Simulation summary

When GaPd₂SiY [P4/nmm] is calculated with DFT (r2SCAN), the principal EFG component Vzz at the Y site is 3.62 ×10²¹ V/m², the ηQ(Y) is 0.00, the principal EFG component Vzz at the Ga site is -3.08 ×10²¹ V/m², the ηQ(Ga) is 0.00, the magnitude of e²qQ/h at the Ga site is 12.7 MHz and the frequency of the uppermost Ga NQR line is 6.36 MHz. When GaPdSi₂Sr [I4̄m2] is calculated with DFT (r2SCAN), the principal EFG component Vzz at the Si site is -2.11 ×10²¹ V/m² and the ηQ(Si) is 0.17. We ran r²SCAN+rVV10 on Br₆HgRb₂Sn [R3̄] and found that its principal EFG component Vzz at the Rb site is 1.91 ×10²¹ V/m², its ηQ(Rb) is 0.00, its magnitude of e²qQ/h at the Rb site is 6.17 MHz, its frequency of the uppermost Rb NQR line is 3.09 MHz, its principal EFG component Vzz at the Sn site is 1.43 ×10²¹ V/m² and its ηQ(Sn) is 0.00. We ran DFT (r2SCAN) on CaRh₃Sn₂ [P6/mmm] and found that its principal EFG component Vzz at the Sn site is -16.4 ×10²¹ V/m² and its ηQ(Sn) is 0.00. We ran DFT (r2SCAN) on Ir₆RuV [P4/mmm] and found that its principal EFG component Vzz at the V site is -0.54 ×10²¹ V/m², its ηQ(V) is 0.00, its magnitude of e²qQ/h at the V site is 0.685 MHz, its frequency of the uppermost V NQR line is 0.147 MHz, its principal EFG component Vzz at the Ru site is 1.92 ×10²¹ V/m² and its ηQ(Ru) is 0.00. We ran DFT (r2SCAN) on YbPd(CO3)2 [P-1] and found that its principal EFG component Vzz at the C site is 2.76 ×10²¹ V/m² and its ηQ(C) is 0.28. When BiMg₃Zn [P2₁/m] is calculated with DFT (r2SCAN), the principal EFG component Vzz at the Zn site is 5.08 ×10²¹ V/m², the ηQ(Zn) is 0.63, the magnitude of e²qQ/h at the Zn site is 15.0 MHz, the frequency of the uppermost Zn NQR line is 4.22 MHz, the principal EFG component Vzz at the Bi site is 26.8 ×10²¹ V/m² and the ηQ(Bi) is 0.65. We ran DFT (r2SCAN) on Sr2Pt4In3Sb [P-4m2] and found that its principal EFG component Vzz at the Sr site is -0.65 ×10²¹ V/m², its ηQ(Sr) is 0.83, its magnitude of e²qQ/h at the Sr site is 4.80 MHz, its frequency of the uppermost Sr NQR line is 0.754 MHz, its principal EFG component Vzz at the Sb site is -10.1 ×10²¹ V/m² and its ηQ(Sb) is 0.00. We ran DFT (r2SCAN) on CaGe₂Pd₄Y [P6̄m2] and found that its principal EFG component Vzz at the Ca site is -1.73 ×10²¹ V/m², its ηQ(Ca) is 0.00, its magnitude of e²qQ/h at the Ca site is 1.71 MHz, its frequency of the uppermost Ca NQR line is 0.367 MHz, its principal EFG component Vzz at the Y site is -3.60 ×10²¹ V/m² and its ηQ(Y) is 0.00. We ran DFT (r2SCAN) on Ca₇F₃KO₁₂Si₃ [P31c] and found that its principal EFG component Vzz at the F site is 1.94 ×10²¹ V/m² and its ηQ(F) is 0.64. When Ba7Ti(BO3)6 [R-3] is calculated with DFT (r2SCAN), the principal EFG component Vzz at the Ti site is 0.38 ×10²¹ V/m², the ηQ(Ti) is 0.00, the magnitude of e²qQ/h at the Ti site is 2.26 MHz, the frequency of the uppermost Ti NQR line is 0.485 MHz, the principal EFG component Vzz at the B site is 2.55 ×10²¹ V/m² and the ηQ(B) is 0.39. When PdScSn [P6̄2c] is calculated with DFT (r2SCAN), the principal EFG component Vzz at the Sc site is -1.69 ×10²¹ V/m², the ηQ(Sc) is 0.45, the magnitude of e²qQ/h at the Sc site is 9.00 MHz, the frequency of the uppermost Sc NQR line is 1.89 MHz, the principal EFG component Vzz at the Sn site is -10.9 ×10²¹ V/m² and the ηQ(Sn) is 0.82. When Ni₂SSe₂Ta [P2₁/m] is calculated with r²SCAN+rVV10, the principal EFG component Vzz at the Ta site is -16.3 ×10²¹ V/m², the ηQ(Ta) is 0.16, the magnitude of e²qQ/h at the Ta site is 1253 MHz, the frequency of the uppermost Ta NQR line is 268 MHz, the principal EFG component Vzz at the S site is -7.46 ×10²¹ V/m² and the ηQ(S) is 0.52. We ran DFT (r2SCAN) on BaO₄Pb₃ [P6̄2c] and found that its principal EFG component Vzz at the Ba site is -5.19 ×10²¹ V/m², its ηQ(Ba) is 0.00, its magnitude of e²qQ/h at the Ba site is 29.6 MHz, its frequency of the uppermost Ba NQR line is 14.8 MHz, its principal EFG component Vzz at the Pb site is -45.4 ×10²¹ V/m² and its ηQ(Pb) is 0.43. We ran DFT (r2SCAN) on Y8RuGa2 [C2/m] and found that its principal EFG component Vzz at the Ru site is -0.96 ×10²¹ V/m², its ηQ(Ru) is 0.50, its magnitude of e²qQ/h at the Ru site is 10.6 MHz, its frequency of the uppermost Ru NQR line is 3.06 MHz, its principal EFG component Vzz at the Ga site is 3.32 ×10²¹ V/m² and its ηQ(Ga) is 0.39. When Cl₃KTc [C2/c] is calculated with r²SCAN+rVV10, the principal EFG component Vzz at the K site is 1.23 ×10²¹ V/m², the ηQ(K) is 1, the magnitude of e²qQ/h at the K site is 1.79 MHz, the frequency of the uppermost K NQR line is 1.03 MHz, the principal EFG component Vzz at the Tc site is 38.1 ×10²¹ V/m² and the ηQ(Tc) is 0.03. We ran r²SCAN+U on CoO₆PdPt₂ [Cmmm] and found that its principal EFG component Vzz at the Co site is 8.21 ×10²¹ V/m², its ηQ(Co) is 0.09, its magnitude of e²qQ/h at the Co site is 83.3 MHz and its frequency of the uppermost Co NQR line is 17.8 MHz. We ran DFT (r2SCAN) on Hf2MnRh [P4/mmm] and found that its principal EFG component Vzz at the Hf site is 2.53 ×10²¹ V/m², its ηQ(Hf) is 0.50, its magnitude of e²qQ/h at the Hf site is 206 MHz, its frequency of the uppermost Hf NQR line is 43.0 MHz, its principal EFG component Vzz at the Mn site is -2.80 ×10²¹ V/m² and its ηQ(Mn) is 0.00. We ran DFT (r2SCAN) on Zr2Co [Pnma] and found that its principal EFG component Vzz at the Co site is 3.37 ×10²¹ V/m², its ηQ(Co) is 0.49, its magnitude of e²qQ/h at the Co site is 34.3 MHz and its frequency of the uppermost Co NQR line is 7.15 MHz. When Cd₂F₈LiMo [Cmmm] is calculated with r²SCAN+U, the principal EFG component Vzz at the Li site is -0.195 ×10²¹ V/m², the ηQ(Li) is 0.47, the magnitude of e²qQ/h at the Li site is 0.189 MHz, the frequency of the uppermost Li NQR line is 0.098 MHz, the principal EFG component Vzz at the Cd site is 2.53 ×10²¹ V/m² and the ηQ(Cd) is 1. When Al₃TaTi₂ [Cmmm] is calculated with DFT (r2SCAN), the principal EFG component Vzz at the Ti site is 3.09 ×10²¹ V/m², the ηQ(Ti) is 0.01, the magnitude of e²qQ/h at the Ti site is 18.5 MHz, the frequency of the uppermost Ti NQR line is 3.96 MHz, the principal EFG component Vzz at the Ta site is 12.1 ×10²¹ V/m² and the ηQ(Ta) is 0.07. When CoMn₂O₉Sr₃ [C2/m] is calculated with r²SCAN+U, the principal EFG component Vzz at the Co site is 19.4 ×10²¹ V/m², the ηQ(Co) is 0.17, the magnitude of e²qQ/h at the Co site is 197 MHz, the frequency of the uppermost Co NQR line is 42.1 MHz, the principal EFG component Vzz at the Mn site is -0.53 ×10²¹ V/m² and the ηQ(Mn) is 0.28. We ran r²SCAN+rVV10 on INaPbS [R3m] and found that its principal EFG component Vzz at the S site is -2.63 ×10²¹ V/m², its ηQ(S) is 0.00, its magnitude of e²qQ/h at the S site is 4.41 MHz, its frequency of the uppermost S NQR line is 2.20 MHz, its principal EFG component Vzz at the I site is 15.8 ×10²¹ V/m² and its ηQ(I) is 0.00. We ran r²SCAN+rVV10 on AuPRbSSe₂ [C2/m] and found that its principal EFG component Vzz at the Se site is 41.4 ×10²¹ V/m², its ηQ(Se) is 0.96, its principal EFG component Vzz at the S site is 19.1 ×10²¹ V/m², its ηQ(S) is 0.10, its magnitude of e²qQ/h at the S site is 32.1 MHz and its frequency of the uppermost S NQR line is 16.1 MHz.